With r2SCAN+rVV10 with HSE06 band edges, we obtain for a Pnma SrV2O6(100)/R-3m GeSb2Te4(0001) junction a VBO (SrV2O6 − GeSb2Te4) of -3.87 eV. With r2SCAN+rVV10 with HSE06 band edges, we obtain for a R-3m MgAl2Se4(0001)/I-42d AgGaS2(101) junction a VBO (MgAl2Se4 − AgGaS2) of 0.31 eV and a CBO (MgAl2Se4 − AgGaS2) of -0.01 eV. With r2SCAN+rVV10 with HSE06 band edges, we obtain for a P63/mmc MgMoN2(10-10)/Cm InGa3N4(010) [wurtzite (11-20)] junction a VBO (MgMoN2 − InGa3N4) of 1.89 eV and a CBO (MgMoN2 − InGa3N4) of 0.985 eV. With r2SCAN+rVV10 with HSE06 band edges, we obtain for Pm-3m CsBr(110) on R-3c AlF3(11-20), fit 2 a VBO (CsBr − AlF3) of 6.07 eV and a CBO (CsBr − AlF3) of 0.893 eV.